First-principles data

HSE06 gives cubic VPd₇ (No. 225) a volume of the conventional unit cell (32 atoms) of 480.7 Å³.
r2SCAN predicts that tetragonal Hf₃Nb₂Sb₃ (No. 129) has a volume of the conventional unit cell (Z = 2) of 345.6 Å³.
PBEsol predicts that trigonal Ga₂SbAs (No. 156) has a volume of the conventional unit cell of 102.5 Å³ and a number of formula units Z of 1.
r2SCAN predicts that aluminium nitride (AlN) has a volume of the conventional unit cell (4 atoms) of 41.54 Å³.
PBEsol gives cubic Mg₃CdSe₄ (No. 215) a volume of the conventional unit cell of 213.1 Å³ and a number of formula units Z of 1.
r2SCAN gives tetragonal Mn₂PtIn₃ (No. 123) a volume of the conventional unit cell (Z = 1) of 108.9 Å³.
PET-OMATPES (a learned potential that was trained on r²SCAN), at its own relaxed structure and not DFT's gives ThSi (Pnma) a volume of the conventional unit cell (8 atoms) of 195.4 Å³.
r2SCAN gives Dy3Co2Ge4 (C2/m) a volume of the conventional unit cell (Z = 2) of 335.3 Å³.
PBEsol predicts that tetragonal TiTaRe₂ (No. 99) has a volume of the conventional unit cell of 61.59 Å³, a number of atoms in the cell of 4 and a volume per atom of 15.40 Å³.
MACE-MPA-0 (machine-learned potential) gives GaAl3As2PSb (Pm) a volume of the conventional unit cell of 193.2 Å³ and a number of formula units Z of 1.
r²SCAN+rVV10 gives monoclinic Ga₃ThBr₇ (No. 8) a volume of the conventional unit cell (Z = 2) of 748.0 Å³.
r²SCAN+U gives triclinic barium divanadate (Ba₂V₂O₇) (No. 2) a volume of the conventional unit cell (Z = 4) of 721.6 Å³.